formula, space group, theory, result
MgHfIr2, "Fm-3m, no. 225", PBEsol, magnetic moment 0.00 μB per formula unit
SrPd2Bi2, "P2_1/m, no. 11", r2SCAN, net moment 0.00 μB per formula unit